Simulation summary

With r2SCAN+rVV10, we obtain for a-B–Ca–O (29.8 at.% B, 12.8 at.% Ca and 57.4 at.% O) (remark: a learned potential made the glass) a S_vib(300 K) of 1.76 k_B per atom and an E_ZPE of 112 meV atom⁻¹. Calculations on Hf3TcRu2 (P4/mmm) with r2SCAN yield an E above hull of 2 meV atom⁻¹, an energy of cohesion of 7.09 eV atom⁻¹, an electronic density of states at the Fermi level N(EF) of 0.33 per eV per atom, a γ_bare of 4.68 mJ/(mol K²), a theoretical density of 13.65 g/cm3 and an E_form (SOC) of -0.775 eV atom⁻¹. Calculations on amorphous Pb48Te52 oxide with r2SCAN+rVV10 (remark: a learned potential made the glass) yield a S_vib(300 K) of 3.64 k_B per atom and an E_ZPE of 51.9 meV atom⁻¹. Calculations on Ir₄Pt₆Ni₂CuAu₃ (P1) (constrained to the Co₄Pt₆Ni₂CuAu₃ lattice) with PBEsol+DMFT yield an electronic heat capacity coefficient of 44.67 mJ/(mol K²). Calculations on BaAgGe₂ (Cmcm) with r2SCAN yield an E above hull of 77 meV atom⁻¹, an energy of cohesion of 3.56 eV atom⁻¹, an electronic density of states at the Fermi level N(EF) of 0.37 per eV per atom, a γ_bare of 3.48 mJ/(mol K²) and a theoretical density of 6.47 g/cm3. With r2SCAN, we obtain for ScFe₄B (P6/mmm) an E above hull of 87 meV atom⁻¹, an energy of cohesion of 4.99 eV atom⁻¹, an electronic density of states at the Fermi level N(EF) of 0.38 per eV per atom, a γ_bare of 5.34 mJ/(mol K²) and a theoretical density of 6.26 g/cm3. With r2SCAN, we obtain for LaBiV₂O₈ (I4̄m2) a CV,m at 50 K of 54 J/(mol K), a CV,m at 100 K of 119 J/(mol K), a CV,m at 200 K of 191 J/(mol K), a CV,m at 298 K of 229 J/(mol K), a CV,m at 600 K of 275 J/(mol K) and a CV,m at 1000 K of 289 J/(mol K). Calculations on YZnGa (P63/mmc) with r2SCAN yield an E above hull of 24 meV atom⁻¹, an energy of cohesion of 3.46 eV atom⁻¹, an electronic density of states at the Fermi level N(EF) of 0.39 per eV per atom, a γ_bare of 2.73 mJ/(mol K²) and a theoretical density of 6.18 g/cm3. With r2SCAN, we obtain for Mg4ZrPt5 (P4/mmm) an E above hull of 42 meV atom⁻¹, an energy of cohesion of 5.02 eV atom⁻¹, an electronic density of states at the Fermi level N(EF) of 0.35 per eV per atom, a γ_bare of 8.3 mJ/(mol K²), a theoretical density of 12.07 g/cm3 and an E_form (SOC) of -0.894 eV atom⁻¹. With r2SCAN+U, we obtain for Ag₆MnF₁₂ (R3̄) a CV,m at 50 K of 158 J/(mol K), a CV,m at 100 K of 276 J/(mol K), a CV,m at 200 K of 386 J/(mol K), a CV,m at 298 K of 428 J/(mol K), a CV,m at 600 K of 460 J/(mol K) and a CV,m at 1000 K of 469 J/(mol K). With r2SCAN, we obtain for Sr₂Ag₂Zn₁₅ (R3̄m) an E above hull of 35 meV atom⁻¹, an energy of cohesion of 1.84 eV atom⁻¹, an electronic density of states at the Fermi level N(EF) of 0.32 per eV per atom, a γ_bare of 14.4 mJ/(mol K²) and a theoretical density of 7.11 g/cm3. Calculations on Ni₂BiSbP₂ (P2₁) with PBEsol+DMFT yield an electronic heat capacity coefficient of 5.142 mJ/(mol K²).